Computed values

ZrTiN2H2 (P4mm)
functional: PBEsol
unit cell volume: 62.04 Å³
number of formula units Z: 1
volume per atom: 10.34 Å³

Zr3Te (I-4)
functional: r²SCAN
unit cell volume (32 atoms): 735.0 Å³

rock salt GaTe
functional: r²SCAN
volume of the conventional unit cell: 201.0 Å³
number of formula units Z: 4

Fe2Ni3Pd (P4/mmm)
functional: PBEsol
unit-cell volume: 68.68 Å³
number of atoms in the cell: 6